Crystal, Space group, Case, Method, Remark, Result, observed
MgInGaF6, Pnma, -, DFT (r2SCAN), -, average volume per atom 14.9 Å3/atom, -
MgPt2Ga, I4/mmm, -, PET-OMat-S (machine-learned potential), -, E_form -0.74 eV atom⁻¹, -
WMoS4, P-6m2, temperature: 300, Boltzmann equation in r²SCAN+rVV10, -, "average κ_lat (r2SCAN+vdW, 300 K) 96.0 W/(m K); smallest principal value of the lattice thermal conductivity tensor at room temperature from the Boltzmann transport equation with r²SCAN 1.61 W/(m K); r2SCAN Boltzmann-transport lattice thermal conductivity anisotropy (highest/lowest direction) at room temperature 88.88; average frequency-normalised phonon linewidth at room temperature (Boltzmann transport, r2SCAN) 0.16 %; fraction of the phonon thermal conductivity carried by interband tunneling at room temperature (r2SCAN BTE) 0.04 %", -
C27H27NO4, P1, -, hybrid DFT (HSE06), -, computed minimum vertical gap between the valence and conduction bands 4.93 eV; computed band-gap energy (incl. SOC) 4.88 eV, -
NiAl2Cl8, C2/c, -, r²SCAN+U+rVV10, -, 3d-projected electron count per Ni site in the occupied bands 8.3; DOS-weighted average of E − E_VBM over occupied Ni 3d states -3.08 eV; 3p-projected electron count per Al site in the occupied bands 1.5; 3p-projected electron count per Cl site in the occupied bands 5.5; DOS-weighted average of E − E_VBM over occupied Cl 3p states -1.73 eV, -
monoclinic Cu2SiS3, -, copper self-interstitial, r²SCAN with HSE06 band edges, -, (+/−) defect level above the top of the valence band 1.76 eV; (+/−) defect level below the bottom of the conduction band 0.69 eV, -
Cu5Ge, R32, +2.4% biaxial strain in the (0001) plane, hybrid DFT (HSE06), -, average volume per atom 12.8 Å3/atom, -
MgIr2Zn6, R-3m, -, DFT (r2SCAN), -, "resistivity × MFP, worst axis 27.3 ×10⁻¹⁶ Ω m²", -
SrCrRuP2, I-4m2, -, DFT (r2SCAN), -, magnetic moment per atom 0.00 Bohr magnetons per atom, -
cristobalite-type BAsO4, -, "iron-on-arsenic substitution, in the growth that favours it most", r²SCAN with HSE06 band edges, further charges may be stable, "defect formation energy ΔHD,q (q = 0, EF = EV) 3.10 eV; defect formation energy ΔHD,q (q = -1, EF = EV) 6.28 eV; defect formation energy ΔHD,q (q = -2, EF = EV) 10.81 eV", -
marcasite RhN2, -, "+1.6% uniaxial strain along [010], other dimensions held", DFT (r2SCAN), -, ⟨dNN⟩ 1.571 Å; minimum distance from N to its nearest neighbors 1.303 Å; d_max from N to its first coordination shell 1.303 Å, -
BiTeSe4, P2/m, -, r²SCAN+rVV10, -, second-order elastic constant C11 41.0 GPa; second-order elastic constant C12 25.3 GPa; second-order elastic constant C13 23.9 GPa; second-order elastic constant C22 73.7 GPa; second-order elastic constant C23 26.9 GPa; second-order elastic constant C33 71.6 GPa, -
monoclinic Ga2Se3, -, -, "HSE06, on the structure from r²SCAN", -, electronic contribution to the relative permittivity at the HSE06 level 6.61, Ga2Se3 (phase not stated): electronic permittivity = 8.9
La2Mo2N5, P4/mmm, -, DFT (r2SCAN), -, ε2^inter(0.5 eV) 7.8; ε2^inter(0.75 eV) 18; ε2^inter(1 eV) 16; ε2^inter(1.25 eV) 12; ε2^inter(1.5 eV) 10; ε2^inter(2 eV) 12, -
Ia-3 Dy2O3(110) on Pm-3m SrTiO3(110), -, -, r²SCAN+rVV10 with HSE06 band edges, 4f levels left out, valence band offset (Dy2O3 relative to SrTiO3) 0.63 eV; conduction band offset (Dy2O3 relative to SrTiO3) 2.79 eV, -
La2OS2, Cmc2_1, at 300 K, DFT (r2SCAN), -, frequency at which the normalised accumulated lattice thermal conductivity for 100 nm crystallites reaches 50% 56 cm^-1; frequency at which the normalised accumulated lattice thermal conductivity for 100 nm crystallites reaches 90% 181 cm^-1, -
Li4RaN2, I4_1/amd, -, DFT (r2SCAN), -, shortest Li–N distance 1.94 Å; shortest Ra–N distance 2.86 Å, -
RhCo3, Pm-3m, -, PBEsol+DMFT, -, max. long-lived d moment (PM state) 0.731 μ_B; instantaneous d-shell moment (maximum over sites) 1.639 μ_B, -
delafossite YbAgO2, -, -, DFT (r2SCAN), -, ΔE_hull 0.0 meV per atom; cohesion energy 4.88 eV atom⁻¹; crystallographic density Dx 8.23 g cm⁻³; heat of formation with spin-orbit effects included -2.267 eV atom⁻¹, -
AuRhTe4, P2/m, -, hybrid DFT (HSE06), -, computed band-gap energy (incl. SOC) 0.00 eV, -
Lu3AlO6, Cmc2_1, -, DFT (r2SCAN), -, electron DOS effective mass 0.42 m_e; Nc at room temperature 6.7e+18 per cm³; energy separation between the two lowest conduction bands 0.74 eV; hole mass 2.3 m_e; hole density-of-states effective mass 5.0 m_e; effective density of states at the valence band edge at room temperature 2.8e+20 per cm³, -
6H-RbMgF3, -, "sulfur-on-fluorine substitution, site 12k at 0.17 0.33 0.58, in the growth that favours it most", r²SCAN with HSE06 band edges, further charges may be stable, "defect formation energy ΔHD,q (q = 0, EF = EV) 2.98 eV; defect formation energy ΔHD,q (q = -1, EF = EV) 8.22 eV", -
LiMnP, Pnma, -, DFT (r2SCAN), -, average volume per atom 16.2 Å3/atom, -
Sc5Si2Sb2, Cmce, -, DFT (r2SCAN), -, "resistivity × MFP, worst axis 48.7 ×10⁻¹⁶ Ω m²", -